Simulation summary

Q: What does PBEsol+DMFT at 600 K with a fixed double counting, paramagnetic give for Fe4GdB [P6/mmm, no. 191]?
A: The paramagnet's gap by DMFT is 0.0 eV, the largest instantaneous local moment along one axis by DMFT is 2.35 μB and the paramagnet's largest lasting local moment along one axis by DMFT is 1.77 μB.

Task: estimate the PBEsol+DMFT at 600 K with J = 0.63 eV and a fixed double counting, paramagnetic result for Cr2VSc2Ge4 [Pnma, no. 62] (j: 0.63, double counting: fixed, bands: pbesol, kelvin: 600).
Answer: paramagnet's gap by DMFT 0.0 eV, mass enhancement by DMFT 1.64, electronic heat capacity coefficient γ by DMFT, per formula unit 22.8 mJ/(mol K²), paramagnet's largest lasting local moment along one axis by DMFT 0.87 μB and largest instantaneous local moment along one axis by DMFT 2.27 μB

Task: estimate the r²SCAN+DMFT at 600 K with a fixed double counting, paramagnetic result for Ti3Mn2 [I4/mmm] (double counting: fixed, bands: r2scan, kelvin: 600).
Answer: paramagnet's gap by DMFT 0.0 eV, mass enhancement by DMFT 1.21, electronic heat capacity coefficient γ by DMFT, per formula unit 15.0 mJ/(mol K²), paramagnet's largest lasting local moment along one axis by DMFT 0.20 μB and largest instantaneous local moment along one axis by DMFT 1.75 μB